Calculated properties

| formula | symmetry | theory | result |
|---|---|---|---|
| Pmmn RuB2(001) on I-42d CdSnAs2(110) | - | r²SCAN+rVV10 | minimum interfacial distance 2.08 Å; interfacial dipole shift -1.28 eV |
| Sc6Hf2Zr | P-6m2 | r2SCAN meta-GGA | main component Vzz of the EFG tensor at Hf 20.2 ×10²¹ V/m²; EFG asymmetry parameter η at the Hf site 0.00; modulus of the hafnium nuclear quadrupole coupling e²Qq/h 1645 MHz; frequency of the uppermost Hf NQR line 353 MHz; main component Vzz of the EFG tensor at Zr 6.79 ×10²¹ V/m²; EFG asymmetry parameter η at the Zr site 0.00 |
| PrCoSi | P4/nmm, #129 | r²SCAN+rVV10 | root-mean-square displacement of Pr along one axis at 298 K 0.077 Å; root-mean-square displacement of Co along one axis at 298 K 0.076 Å; root-mean-square displacement of Si along one axis at 298 K 0.079 Å |
| TlMn3O8 | C2/m, #12 | r²SCAN+U | net magnetic moment μ 0.50 μB per atom |